[MS-B86bl] sodium nitrate (R32): volume of the conventional unit cell (hexagonal axes) = 213.1 Å³, number of atoms in the cell = 15
[MACE-MPA-0 (machine-learned potential)] ZrMoN (P3m1): volume of the unit cell (Z = 1) = 41.56 Å³
[DFT (LDA)] Sc5SiS4 (I4/m): volume of the conventional unit cell = 343.0 Å³, number of formula units Z = 2
[DFT-r2SCAN] MgZn2Se2Te (Cm): cell volume (Z = 2) = 310.2 Å³
[DFT-r2SCAN] B2 PdAl (Pm-3m): unit cell volume (2 atoms) = 28.41 Å³
[DFT-HSE06] Au2HgSiSSe3 (Cm): unit cell volume = 421.3 Å³, number of formula units Z = 2, volume per atom = 26.33 Å³
[DFT-PBEsol] hcp Cd (P63/mmc): unit cell volume (2 atoms) = 42.36 Å³
[DFT-r2SCAN] RuPt5Ag4Cu4 (P1): volume of the conventional unit cell = 205.8 Å³, number of atoms in the cell = 14